- C₁₇H₁₂ClN₃O₅ (P1̄): hybrid DFT (HSE06) computed minimum vertical gap between the valence and conduction bands 2.93 eV, computed energy gap including spin-orbit interaction 2.93 eV
- Zr₄CoAg(101) surface (P4/mcc), t_film = 6.2 Å: GAM E_vac − E_F 3.4 eV
- BiPdSbO6 (P312), electrons: r2SCAN with spin–orbit coupling (remark: The undoped crystal's own electrons and holes change the coefficient by 10 μV/K or more up to 10¹⁸ per cm³ at 900 K, and the second set's often at heavier doping and lower temperature too. Those values hang on the gap, and on giving electrons and holes the same relaxation time. r2SCAN usually makes a gap too narrow. HSE06 gives these bands a gap of 1.62 eV) maximum PF/τ at room temperature 3.7 ×10¹⁰ W/(m K² s), maximum PF/τ at 600 K 15 ×10¹⁰ W/(m K² s), maximum PF/τ at 900 K 27 ×10¹⁰ W/(m K² s)
- Ca2CoNi3 (C2/m), on the lattice of Ca2CoPt3: DFT (r2SCAN) DOS within ~0.4 eV of E_F 0.854 states/eV per atom, spin polarization around the Fermi energy -6.77 %, polycrystalline shear modulus in the Voigt-Reuss-Hill approximation 16.36 GPa, VRH Young's modulus 43.57 GPa, max. atomic spin moment m_s 2.013 μ_B, Hill-averaged Poisson ratio 0.331
- BaRh₂Si₉ (C2/c): hybrid DFT (HSE06) computed minimum vertical gap between the valence and conduction bands 0.54 eV, computed energy gap including spin-orbit interaction 0.34 eV, computed min. direct gap (incl. SOC) 0.53 eV
- Ti₄GaN₂ (Cmcm): DFT (r2SCAN) cell volume per atom 12 Å^3/atom
- AgSbO₂ (C2/c), fixed NaSbO₂ cell: DFT-PBEsol frequency of the lowest Γ-point optical mode (negative values denote imaginary frequencies) 36.15 cm-1
- TmWC2 (Pnma): DFT (r2SCAN) (remark: 4f levels left out) computed electronic band gap 0.0 eV